Formula; Symmetry; Theory; Electron effective mass along [010] [m0]; Electron effective mass at 4° from the normal to the bc plane [m0]; Effective electron mass at 4° to the c direction [m0]
KCuTiS3; P21/m; r2SCAN meta-GGA; 0.53; 3.0; 7.7